DFT results

With PBE0, we obtain for Eu2W3O12 in C2/c a lattice constant a of 7.714 Å, a lattice constant b of 11.497 Å, a lattice constant c of 11.471 Å and a cell angle β of 109.51 degrees. With r2SCAN, we obtain for CaAgF3 in Pnma a rms displacement at 298 K (F, a) of 0.158 Å, a rms displacement at 298 K (F, b) of 0.175 Å and a rms displacement at 298 K (F, c) of 0.160 Å. With r2SCAN, we obtain for Mg2AgZn3 in Fmmm a unscreened plasma energy of free electrons of 7.19 eV, a lowest plasmon of 10.94 eV, a plasmonic quality −ε1/ε2 at 633 nm of 0.44, a sunlight absorbed by an opaque piece of 21 %, a daylight through a 10 nm film of 13 % and a width of hyperbolic range of 0.00 eV. Calculations on KMo(BO3)2 in R-3 with HSE06 yield a calculated least direct gap of 1.87 eV. With r2SCAN+D3(BJ), we obtain for Nb3S5Se in P3m1 an energy of formation of -1.2 eV/atom. With HSE06+D3, we obtain for SbICl2 in P2_1/m a calculated least direct gap of 3.61 eV, a density of 4.27 g/cm³ and an energy above competing phases of 25 meV/atom. With r2SCAN, we obtain for Mn3Ni2Si in Fd-3m (element: N) a mean binding energy of N in the voids of 1.56 eV, a swelling on filling with N of 1.2 %, a N atoms taken up per formula unit of 0.5, an energy above rivals once filled with N of -8 meV per atom and a size of the change of volume for each N atom added of 1.8 Å³. With r2SCAN, we obtain for Ag2CuPS4 in I-4 a mean phonon frequency (Ag) of 66 cm-1, a mean phonon frequency (Cu) of 112 cm-1, a mean phonon frequency (P) of 375 cm-1 and a mean phonon frequency (S) of 259 cm-1. Calculations on Rb5NpS6 in C2/m with r2SCAN+rVV10 yield a mean Bader charge (Rb) of 0.81 e, a mean Bader charge (Np) of 2.03 e and a mean Bader charge (S) of -1.01 e. With r2SCAN+rVV10, we obtain for Sc4AsS4 in R-3m a volume of 20 Å³/atom. With r2SCAN, we obtain for YRuZn in Imma a states at the Fermi level per eV per atom of its element (Y 4d) of 0.69, a states at the Fermi level per eV per atom of its element (Ru 4d) of 0.69 and a states at the Fermi level per eV per atom of its element (Zn 3d) of 0.018. With r2SCAN, we obtain for Cu3Au4Al in I4/mmm a permittivity at 633 nm (ε1) of -12 and a permittivity at 633 nm (ε2) of 4.0. With r2SCAN, we obtain for Mn3CrTe4 in P-3m1 a net moment of 0.1 μB/atom. Calculations on Ca8Al2Bi in Immm with r2SCAN yield a quadrupole coupling size (Bi) of 195 MHz and a highest NQR line (Bi) of 32.1 MHz. Calculations on CaTaO2N in Pmc21 with vdW-DF-cx yield a volume of 12 Å³/atom. Calculations on Au5Al2Bi in Immm with r2SCAN yield a nearest neighbours (Au–Al) of 2.55 Å and a nearest neighbours (Au–Bi) of 2.90 Å. With r2SCAN, we obtain for La6Ti3O5Se9 in C2/m a nearest neighbours (Ti–O) of 1.78 Å, a nearest neighbours (La–O) of 2.40 Å, a nearest neighbours (Ti–Se) of 2.62 Å and a nearest neighbours (La–Se) of 2.97 Å. Calculations on ordered Sc0.75Al0.25N in Pm-3m (-2.25% uniaxial strain along [001], other dimensions held) with HSE06 yield a mean distance to the nearest neighbour of 2.156 Å, a shortest distance from Al to its first shell of neighbours of 2.156 Å and a longest distance from Al to its first shell of neighbours of 2.205 Å. Calculations on IrNi2MgB in P4/mmm with HSEsol yield a lowest optical phonon at the zone centre (negative if imaginary) of 113.0 cm⁻¹. Calculations on AgCuAl2 in P6_3mc with MACE-MPA-0 (machine-learned potential) yield a volume of 16 Å³/atom. With r2SCAN+rVV10, we obtain for C12H6F4 in P-1 an electrons per atom (filled shells, C 2p) of 2.6, a band centre from the valence band top (filled shells, C 2p) of -4.94 eV, an electrons per atom (filled shells, H 1s) of 0.6, a band centre from the valence band top (filled shells, H 1s) of -5.07 eV, an electrons per atom (filled shells, F 2p) of 5.2 and a band centre from the valence band top (filled shells, F 2p) of -6.42 eV. With r2SCAN, we obtain for VPt12Sn3 in P4/mmm a plasma frequency of 2.37 eV, a rms Fermi velocity of 2.95 ×10⁵ m/s, a resistivity times mean free path of 28.2 ×10⁻¹⁶ Ω m², a lowest plasma frequency of 1.74 eV, a highest plasma frequency of 2.62 eV and a resistivity times mean free path along best axis of 23.7 ×10⁻¹⁶ Ω m². Calculations on YOAt in P4/nmm with r2SCAN+rVV10 yield a nearest neighbours (Y–O) of 2.25 Å and a nearest neighbours (Y–At) of 3.45 Å. Calculations on AgPtScO4 in Imma with r2SCAN yield a shear modulus of 34.2 GPa, a Young's modulus of 95.0 GPa, a Poisson ratio of 0.39, a density of 7.53 g/cm³, a hydrostatic bulk modulus of 141 GPa and a universal anisotropy index of 0.73.